DFT (r2SCAN) predicts that tetragonal ordered SnS₀.₅Se₀.₅ (space group I4₁/amd, tetragonal) (lattice fixed to that of Pb₂SSe) has a calculated E_gap of 0.00 eV.
HISS predicts that Ga3Al2N2P3 (space group Cm) has a calculated E_gap of 1.25 eV.
G0W0 with spin-orbit coupling predicts that monoclinic AgZnInTe₃ (space group Cm, monoclinic) has a calculated E_gap of 0.92 eV.
hybrid DFT (HSE06) gives cubic Fr₂KSb (space group F4̄3m, cubic) a calculated E_gap of 0.95 eV.
DD-r2SCANH with spin-orbit coupling predicts that CuGaAl4Se8 (space group P-42m) has a calculated E_gap of 2.34 eV.
WC predicts that rhombohedral LaClAt₂ (space group R3m, rhombohedral) (+3% (0001) biaxial strain) has a calculated E_gap of 1.73 eV.
r2SCAN+rVV10 predicts that triclinic GeSbF₅ (space group P1, triclinic) has a calculated E_gap of 4.80 eV.
hybrid DFT (HSE06) gives monoclinic Ti₂SnO₆ (space group C2/m, monoclinic) a calculated E_gap of 4.02 eV.
hybrid DFT (HSE06) gives a randomly substituted solid solution of LuVₓNi₁₋ₓO₃ (x = 0.375) (space group Pnma, orthorhombic) a calculated E_gap of 1.32 eV.
DFT-PBEsol gives orthorhombic Ag₂CaSiS₄ (space group Pmn2₁, orthorhombic) (+3% biaxial (001) strain at constant perpendicular cell length) a calculated E_gap of 1.68 eV.
r2SCAN+SOC predicts that monoclinic Pt₄Ag (space group C2/m, monoclinic) has a calculated E_gap of 0.00 eV.
hybrid DFT (HSE06) predicts that RbTl2PaF8 (space group I-4m2) has a calculated E_gap of 4.86 eV.
hybrid DFT (HSE06) gives monoclinic Sr₆ZnTc₂O₁₂ (space group C2/m, monoclinic) a calculated E_gap of 1.47 eV.
hybrid DFT (HSE06) gives triclinic Ba₃Ga₄O₉ (space group P1̄, triclinic) a calculated E_gap of 4.68 eV.
DFT-PBEsol gives rhombohedral TiNbN₂ (space group R3̄m, rhombohedral) (lattice fixed to that of TiVN₂) a calculated E_gap of 0.00 eV.
DFT (r2SCAN) gives ThCr2Si2-type NdIr₂Si₂ (remark: 4f levels left out) a calculated E_gap of 0.00 eV.